Computed values

rhombohedral cesium gold hydride Cs2AuH in R-3m, No. 166 by DFT (PBEsol) => conventional cell volume (hexagonal axes) 445.3 Å³, number of formula units Z 3
orthorhombic Zr3N3SBr in Cmcm, No. 63 by DFT (r2SCAN) => unit cell volume (32 atoms) 563.8 Å³
trigonal strontium vanadium zinc fluoride SrVZnF6 in P312, No. 149 by DFT (r2SCAN) => cell volume V 130.2 Å³, number of atoms in the cell 9, volume per atom 14.47 Å³
orthorhombic Ni-Pd-Cu compound Ni5PdCu6 in Immm, No. 71 by DFT (r2SCAN) => unit-cell volume 271.9 Å³, number of atoms in the cell 24
Mn5H2F8 in P42/mnm by r2SCAN+U => unit cell volume 380.4 Å³, number of formula units Z 2
monoclinic lithium magnesium titanium oxide Li2MgTiO4 in C2, No. 5 by DFT (r2SCAN) => conventional cell volume (16 atoms) 142.2 Å³
monoclinic sodium magnesium bismuth selenide NaMg2BiSe in P21/c, No. 14 by r2SCAN+rVV10 => unit-cell volume 542.8 Å³, number of atoms in the cell 20, volume per atom 27.14 Å³
monoclinic copper vanadium oxide Cu2V2O7 in C2/m, No. 12 by DFT (PBE) => unit cell volume 343.6 Å³, number of formula units Z 2